DFT results

Formula  Space group  Case  Method  Remark  Result
Mg₈SeTe₇  P3m1  -  r2SCAN+rVV10  -  reciprocal of the direction-averaged inverse hole effective mass 0.666 mₑ
Cs₂Rb₃H₅  C2/m  -  r²SCAN  doubtful  reciprocal of the direction-averaged inverse hole effective mass 1.196 mₑ
KRhGeS4  Imma  -  HSE06  doubtful  reciprocal of the direction-averaged inverse hole effective mass 1.484 mₑ
ThNiPb  F-43m  -  r²SCAN  doubtful  reciprocal of the direction-averaged inverse hole effective mass 0.333 mₑ
AcLaTl₂S₄  P2/m  -  LAK  -  reciprocal of the direction-averaged inverse hole effective mass 0.464 mₑ
NaAg₂BiBrCl₅  P1  -  r²SCAN  doubtful  reciprocal of the direction-averaged inverse hole effective mass 1.791 mₑ
RbK4CuO2Te  P4/mmm  -  r2SCAN+D4  doubtful  reciprocal of the direction-averaged inverse hole effective mass 3.311 mₑ
M'-type YTaO₄  -  sheared by +1.2% between the [010] and [001] axes  MGGAC  -  reciprocal of the direction-averaged inverse hole effective mass 1.991 mₑ
Lu₃NbO₇  Cmcm  at the lattice parameters of La₃NbO₇  r²SCAN  -  reciprocal of the direction-averaged inverse hole effective mass 1.750 mₑ
Ag₂ScAlO₄  P2/c  superlattice period 2 + 2  LDA  -  reciprocal of the direction-averaged inverse hole effective mass 1.705 mₑ
Ga₂AlP₂Sb  Imm2  -  r2SCAN+SOC  -  reciprocal of the direction-averaged inverse hole effective mass 0.209 mₑ
AlInW2O8  P-3m1  -  PBEsol  doubtful  reciprocal of the direction-averaged inverse hole effective mass 2.889 mₑ
KRbI2O6  Pm  -  PBEsol  -  reciprocal of the direction-averaged inverse hole effective mass 0.524 mₑ; maximum zone-centre phonon frequency ω_max of the modelled cell 763.5 cm-1
Hf₂ZrS₅Se  P3m1  -  rev-vdW-DF2  -  reciprocal of the direction-averaged inverse hole effective mass 0.303 mₑ; median optical excitation energy 3.310 eV
Sn₃O₄  P2₁/c  ε_[001] = -0.75%, uniaxial  rev-vdW-DF2  -  reciprocal of the direction-averaged inverse hole effective mass 2.943 mₑ; elastic strain energy 0.246 meV atom⁻¹; uniaxial stress (tension positive) -0.558 GPa
Na2SrPbI6  R3  -  r²SCAN  -  reciprocal of the direction-averaged inverse hole effective mass 1.804 mₑ